{"compound": "Hf2GeO6", "space_group": "P-31c", "method": "DFT (r2SCAN)", "ρ [g/cm^3]": 8.58, "signed distance to the hull of all other phases (positive above) [meV/atom]": 136, "cohesive energy of the solid [eV per atom]": 6.76}
{"compound": "Ca₂Ni₄ZnSb₃", "space_group": "P-4m2, tetragonal", "method": "DFT (r2SCAN)", "ρ [g/cm^3]": 6.65}
{"compound": "BiInTe", "space_group": "P-3m1", "method": "r²SCAN+rVV10", "ρ [g/cm^3]": 6.86, "signed distance to the hull of all other phases (positive above) [meV/atom]": 37, "cohesive energy of the solid [eV per atom]": 2.83, "DOS at EF [per eV per atom]": 0.04}
{"compound": "C₁₂H₁₂N₂O₂", "space_group": "P-1, triclinic", "system": "at 3 gigapascals", "method": "HSE06+D3", "ρ [g/cm^3]": 1.631, "mean NN distance [angstrom]": 1.142, "mean first-shell distance at the O site [angstrom]": 1.242}
{"compound": "ordered Ba₀.₈₇₅Ca₀.₁₂₅O₂", "space_group": "Cm, monoclinic", "method": "DFT (PBEsol)", "ρ [g/cm^3]": 5.49, "signed distance to the hull of all other phases (positive above) [meV/atom]": 24}
{"compound": "layered LiFe(SO₄)(OH)", "method": "r²SCAN+U", "ρ [g/cm^3]": 3.18}
{"compound": "amorphous Hf–Si–O–N (22.4 at.% Hf, 13.8 at.% Si, 46.6 at.% O and 17.2 at.% N)", "method": "r²SCAN+rVV10", "remark": "a learned potential made the glass", "mass density [g/cm^3]": 7.132, "modulus of elasticity in tension [GPa]": 136.950, "average coordination number of the cations": 5.265, "average nearest-neighbor bond length [angstrom]": 1.989, "energy of formation from the elements [eV per atom]": -2.849}
{"compound": "ordered Ge₀.₇₅Si₀.₂₅", "space_group": "R-3, rhombohedral", "method": "DFT (r2SCAN)", "ρ [g/cm^3]": 5.02, "signed distance to the hull of all other phases (positive above) [meV/atom]": 180, "cohesive energy of the solid [eV per atom]": 3.90, "DOS at EF [per eV per atom]": 0.09}